First-principles data

compound	space group	method	energy difference from the first conduction band to the next with the same spin [eV]	effective hole mass [m_0]	density of states effective mass of holes [m_0]	300 K effective density of valence-band states NV [cm^-3]	splitting between the top valence band and the next same-spin band [eV]
orthorhombic FeLi2F5	Cmcm, orthorhombic	r2SCAN+U	0.00	16	12	1.1e+21	0.00